- HfCuSi in Pnma, orthorhombic: r²SCAN density 9.98 g/cm³, energy above competing phases -37 meV/atom, cohesive energy 5.61 eV/atom, states at Fermi level 0.39 per eV per atom
- BaW2O7 in P21/c, monoclinic: r²SCAN+rVV10 density 7.72 g/cm³, energy above competing phases -4 meV/atom, cohesive energy 6.57 eV/atom
- CdZn2I5 in C2/m, monoclinic: r²SCAN+rVV10 density 5.05 g/cm³, cohesive energy 2.10 eV/atom
- YCrSbO6 in P-31c, trigonal: r²SCAN+U density 5.42 g/cm³, formation energy with spin-orbit coupling -2.456 eV/atom
- ScMoC2 in R-3m, rhombohedral: r²SCAN density 6.18 g/cm³, energy above competing phases 1 meV/atom, cohesive energy 6.68 eV/atom, states at Fermi level 0.46 per eV per atom
- Mn3Pt5 in Cmmm, orthorhombic: r²SCAN density 15.94 g/cm³, energy above competing phases -4 meV/atom, cohesive energy 5.40 eV/atom, states at Fermi level 0.43 per eV per atom
- Zn3WO5 in P1: r²SCAN density 7.14 g/cm³, energy above competing phases 69 meV/atom, cohesive energy 4.69 eV/atom
- YV6W in P4/nmm: r²SCAN density 7.36 g/cm³, energy above competing phases 62 meV/atom, cohesive energy 4.98 eV/atom, states at Fermi level 1.34 per eV per atom
- BaLaAuTe2S in Cmcm, orthorhombic: r²SCAN+rVV10 density 6.94 g/cm³
- W58Ta37Y5 metallic glass: r²SCAN (remark: a learned potential made the glass) density 16.497 g/cm³, formation energy 0.312 eV/atom
- Cs3InSb2 in C2/m, monoclinic, without spin polarization: r²SCAN+rVV10 density 4.78 g/cm³, cohesive energy 2.37 eV/atom
- tetragonal scheelite bismuth orthovanadate: r²SCAN density 7.06 g/cm³, energy above competing phases -62 meV/atom, cohesive energy 5.17 eV/atom; vs experiment: BiVO4 (pucherite, Pbcn): density = 6.57 g/cm³